First-principles data

- chalcopyrite CaGeN2 (110) on top of rhombohedral Sb2Te3 (0001): r2SCAN+rVV10 work of separation (WoS) 0.379 J/m², shortest nearest-neighbour distance across the interface 3.22 angstrom, interface dipole potential -0.269 eV
- hexagonal AuSn (0001) on top of cubic SiGe (110): r2SCAN+rVV10 (remark: this method failed a lab check: work of separation) work of separation (WoS) 1.60 J/m²
- Fm-3m Rh(111) on P-1 In4Sn3O12(001): r2SCAN+rVV10 (remark: this method failed a lab check: work of separation) work of separation (WoS) 2.04 J/m²
- cubic BP (110) on top of cubic CoAl2O4 (110): r2SCAN+rVV10 work of separation (WoS) 1.89 J/m², shortest nearest-neighbour distance across the interface 1.44 angstrom, interface dipole potential 0.504 eV
- rhombohedral Ba2BiSbO6 (10-14) on top of tetragonal CuGaSe2 (101): r2SCAN+rVV10 work of separation (WoS) 0.743 J/m², shortest nearest-neighbour distance across the interface 1.80 angstrom, interface dipole potential -1.02 eV
- hexagonal NiAs (10-10) on top of rhombohedral Cs2O (0001): r2SCAN+rVV10 (remark: this method failed a lab check: work of separation) work of separation (WoS) 0.62 J/m²
- R-3c Ti2O3(01-12) on Pca21 HfO2(210): r2SCAN+rVV10 (remark: this method failed a lab check: work of separation) work of separation (WoS) 2.06 J/m²
- rock-salt InTe (111) on top of cubic Co2MnSi (111): r2SCAN+rVV10 work of separation (WoS) 2.14 J/m², shortest nearest-neighbour distance across the interface 2.55 angstrom, work function difference (InTe minus Co2MnSi) 0.94 eV
- LaAlO3 (10−10) (rhombohedral perovskite structure)–Au (001) interface: r2SCAN+rVV10 (remark: this method failed a lab check: a work of adhesion's change between two substrates) interfacial cleavage energy 0.86 J/m², adhesion energy W_ad (capped at twice the metal's surface energy) 0.86 J/m², θ_c 113 degrees
- Fm-3m ThN(100) on R3m GeTe(11-20): r2SCAN+rVV10 (remark: this method failed a lab check: work of separation) work of separation (WoS) 1.75 J/m²
- rock-salt HoS (100) on top of tetragonal WB (112): r2SCAN+rVV10 work of separation (WoS) 2.14 J/m², shortest nearest-neighbour distance across the interface 2.41 angstrom, work function difference (HoS minus WB) -2.51 eV
- trigonal HfS2 (0001) on top of hexagonal Sr3GaN3 (0001): r2SCAN+rVV10 work of separation (WoS) 0.49 J/m², shortest nearest-neighbour distance across the interface 3.09 angstrom, interface dipole potential 1.54 eV
- hexagonal WS2 (0001) on top of cubic Si (110), fit 3: r2SCAN+rVV10 work of separation (WoS) 0.272 J/m², shortest nearest-neighbour distance across the interface 3.01 angstrom, interface dipole potential -0.0837 eV
- α-Ti3AlC2 (0001) on top of tetragonal V5Si3 (101): r2SCAN+rVV10 work of separation (WoS) 4.22 J/m², shortest nearest-neighbour distance across the interface 2.46 angstrom, work function difference (Ti3AlC2 minus V5Si3) 0.46 eV
- Pa-3 MgTe2(100) on P-421m BaS3(001): r2SCAN+rVV10 work of separation (WoS) 0.646 J/m², shortest nearest-neighbour distance across the interface 2.56 angstrom, interface dipole potential 0.0785 eV
- LiTaO3 (10−10) (lithium niobate structure)–Sn (100) interface: r2SCAN+rVV10 (remark: this method failed a lab check: a work of adhesion's change between two substrates) interfacial cleavage energy 0.44 J/m², adhesion energy W_ad (capped at twice the metal's surface energy) 0.44 J/m², θ_c 105 degrees
- cubic Mo3Si (110) on top of orthorhombic P2O5 (100): r2SCAN+rVV10 (remark: this method failed a lab check: work of separation) work of separation (WoS) 1.72 J/m²
- hexagonal CaAgP (10-10) on top of orthorhombic SrZnO2 (101): r2SCAN+rVV10 work of separation (WoS) 1.28 J/m², shortest nearest-neighbour distance across the interface 2.23 angstrom, interface dipole potential -0.02 eV
- rhombohedral KTbS2 (10-14) on top of tetragonal Cu2ZnSiTe4 (001): r2SCAN+rVV10 work of separation (WoS) 0.69 J/m², shortest nearest-neighbour distance across the interface 2.25 angstrom, interface dipole potential -1.01 eV
- monoclinic HgCdO2 (11-1) on top of monoclinic MgMoO4 (010): r2SCAN+rVV10 work of separation (WoS) 0.48 J/m², shortest nearest-neighbour distance across the interface 2.03 angstrom, interface dipole potential -0.25 eV
- LiAlO2 (100) (γ-LiAlO2 structure)–TiN (001) interface: r2SCAN+rVV10 (remark: this method failed a lab check: a work of adhesion's change between two substrates) interfacial cleavage energy 0.86 J/m², adhesion energy W_ad (capped at twice the metal's surface energy) 0.86 J/m², θ_c 121 degrees
- Hf-terminated SrHfO3 (101) (orthorhombic perovskite structure)–Os (0001) interface: r2SCAN+rVV10 (remark: this method failed a lab check: a work of adhesion's change between two substrates) interfacial cleavage energy 1.56 J/m², adhesion energy W_ad (capped at twice the metal's surface energy) 1.56 J/m², θ_c 125 degrees
- bcc Nb (110) on top of tetragonal MnGa (001): r2SCAN+rVV10 work of separation (WoS) 4.35 J/m², shortest nearest-neighbour distance across the interface 2.70 angstrom
- Fm-3m CoSi2(111) on R-3m MgAl2Se4(0001), fit 2: r2SCAN+rVV10 (remark: this method failed a lab check: work of separation) work of separation (WoS) 0.274 J/m²
- half-Heusler TmNiSb (110) on top of hexagonal BN (0001): r2SCAN+rVV10 work of separation (WoS) 0.40 J/m², shortest nearest-neighbour distance across the interface 2.99 angstrom, interface dipole potential 0.89 eV
- Imma Ca3GeO(110) on P-3m1 Nd2O2S(0001): r2SCAN+rVV10 work of separation (WoS) 1.53 J/m², shortest nearest-neighbour distance across the interface 2.19 angstrom, interface dipole potential 1.05 eV
- bcc Na (110) on top of orthorhombic ScSi (111): r2SCAN+rVV10 work of separation (WoS) 0.905 J/m², shortest nearest-neighbour distance across the interface 2.89 angstrom, work function difference (Na minus ScSi) -1.23 eV
- monoclinic Ga2O3 (100) on top of orthorhombic CaSc2O4 (100): r2SCAN+rVV10 work of separation (WoS) 1.27 J/m², shortest nearest-neighbour distance across the interface 1.95 angstrom, interface dipole potential 1.52 eV
- monoclinic B4C (010) on top of cubic PoO2 (111): r2SCAN+rVV10 work of separation (WoS) 4.21 J/m², shortest nearest-neighbour distance across the interface 1.39 angstrom, interface dipole potential 0.229 eV
- Fm-3m MgS(100) on P42/mnm SnO2(100): r2SCAN+rVV10 work of separation (WoS) 0.520 J/m², shortest nearest-neighbour distance across the interface 2.12 angstrom, interface dipole potential -0.540 eV
- orthorhombic La3TaO7 (110) on top of rhombohedral NaLuS2 (0001): r2SCAN+rVV10 work of separation (WoS) 1.99 J/m², shortest nearest-neighbour distance across the interface 2.28 angstrom, interface dipole potential 0.880 eV
- I4/mmm In(001) on Cmcm TaB(010), fit 2: r2SCAN+rVV10 work of separation (WoS) 3.74 J/m², shortest nearest-neighbour distance across the interface 2.83 angstrom, work function difference (In minus TaB) -0.521 eV